First-principles data

GeLa6Sb2Se3 in C2/m, No. 12 was studied in r2SCAN+rVV10, where its g(EF) equals 0.35 per eV per atom. Within DFT-r2SCAN, V4Zn5 in I4/mmm, No. 139 is found to have a g(EF) of 0.55 per eV per atom. Within DFT-r2SCAN, Ag2In3PtY3 in P-62m, No. 189 is found to have a g(EF) of 0.52 per eV per atom. fcc Pr in Fm-3m was studied in DFT-r2SCAN, where its g(EF) equals 1.38 per eV per atom. Within DFT-r2SCAN, Al7Ru5Zr6 in P6_3/mcm, No. 193 is found to have a g(EF) of 0.62 per eV per atom. Within DFT-r2SCAN, AgBa2GaZn6 in C2/m, No. 12 is found to have a g(EF) of 0.45 per eV per atom. Within DFT-r2SCAN, B2Fe6Mn in Immm, No. 71 is found to have a g(EF) of 0.51 per eV per atom. Mg2ZrRh in P4mm was studied in DFT-r2SCAN, where its g(EF) equals 0.62 per eV per atom. MgO6TaTe in P-31c, No. 163 was studied in DFT-r2SCAN, where its g(EF) equals 0.069 per eV per atom. Within DFT-r2SCAN, AlCuNi in Pnma, No. 62 is found to have a g(EF) of 0.31 per eV per atom. BiO7P2 in P2_1, No. 4 was studied in DFT-r2SCAN, where its g(EF) equals 0.28 per eV per atom. Ga4Pt2ScY in Amm2, No. 38 was studied in DFT-r2SCAN, where its g(EF) equals 0.35 per eV per atom. Br6HgIr in C2/m, No. 12 was studied in r2SCAN+rVV10, where its g(EF) equals 0.33 per eV per atom. Within DFT-r2SCAN, As3PSc8Se3 in R-3m, No. 166 is found to have a g(EF) of 0.48 per eV per atom. Within DFT-r2SCAN, BeCoPt4 in P4/mmm, No. 123 is found to have a g(EF) of 0.58 per eV per atom. Within r2SCAN+U, Ba4CrO12Ta3 in Im-3m, No. 229 is found to have a g(EF) of 0.18 per eV per atom. Within DFT-r2SCAN, BaCoGe2Rh in I-4m2, No. 119 is found to have a g(EF) of 0.26 per eV per atom. Ag2Br6Cs3 in I4/mmm, No. 139 was studied in r2SCAN+rVV10, where its g(EF) equals 0.14 per eV per atom. Within DFT-r2SCAN, AgGa4Pt3Sr2 in P-4m2, No. 115 is found to have a g(EF) of 0.48 per eV per atom. TiW2 in P-3m1, No. 164 was studied in DFT-r2SCAN, where its g(EF) equals 0.77 per eV per atom. Ag5Y2Zn12 in R-3m, No. 166 was studied in DFT-r2SCAN, where its g(EF) equals 0.35 per eV per atom. CaSi3Zn4 in P4/mmm, No. 123 was studied in DFT-r2SCAN, where its g(EF) equals 0.16 per eV per atom. Pd4Cu3Zn2 in P-3m1 was studied in DFT-r2SCAN, where its g(EF) equals 0.31 per eV per atom. Sc3RhIr2 in P-3m1 was studied in DFT-r2SCAN, where its g(EF) equals 0.26 per eV per atom.